Simulation summary

r2SCAN meta-GGA predicts that RuIn3 (P42/mnm) has a largest Pockels coefficient of 0.00 pm/V, a largest n3r of 0.00 pm/V and a largest n3r over the permittivity along the field of 0.00 pm/V. r2SCAN meta-GGA predicts that sodium yttrium orthosilicate (Pnma) has a largest Pockels coefficient of 0.00 pm/V, a largest n3r of 0.00 pm/V and a largest n3r over the permittivity along the field of 0.00 pm/V. r2SCAN meta-GGA predicts that Ca5Ga6O14 (Cmc21) has a largest Pockels coefficient of 0.56 pm/V, a largest n3r of 3.25 pm/V and a largest n3r over the permittivity along the field of 0.28 pm/V. r2SCAN meta-GGA predicts that Ga4SnO7 (Pmn21) has a largest Pockels coefficient of 2.59 pm/V, a largest n3r of 17.0 pm/V and a largest n3r over the permittivity along the field of 1.97 pm/V. r2SCAN and r2SCAN+rVV10 predicts that cadmium telluromolybdate (P-421m) has a largest Pockels coefficient of 4.87 pm/V, a largest n3r of 44.6 pm/V and a largest n3r over the permittivity along the field of 2.91 pm/V. r2SCAN meta-GGA gives Zn2VN3 (Cmc21) a largest Pockels coefficient of 6.97 pm/V, a largest n3r of 158 pm/V and a largest n3r over the permittivity along the field of 9.14 pm/V. r2SCAN meta-GGA predicts that B3AsO6 (C2) has a largest Pockels coefficient of 11.9 pm/V, a largest n3r of 65.1 pm/V and a largest n3r over the permittivity along the field of 3.87 pm/V. r2SCAN meta-GGA gives ordered Mg0.5Cd0.5S (P3m1) a largest Pockels coefficient of 1.89 pm/V, a largest n3r of 18.0 pm/V and a largest n3r over the permittivity along the field of 2.44 pm/V. r2SCAN meta-GGA predicts that sulvanite-type copper vanadium selenide has a largest Pockels coefficient of 0.21 pm/V, a largest n3r of 4.52 pm/V, a largest n3r over the permittivity along the field of 0.56 pm/V and a refractive index of 2.78. r2SCAN meta-GGA predicts that Mg3WN4 (Pmn21) has a largest Pockels coefficient of 0.90 pm/V, a largest n3r of 8.98 pm/V and a largest n3r over the permittivity along the field of 0.99 pm/V. r2SCAN and r2SCAN+rVV10 gives BaBi2SnS6 (R3) a largest Pockels coefficient of 11.2 pm/V, a largest n3r of 325 pm/V and a largest n3r over the permittivity along the field of 8.21 pm/V.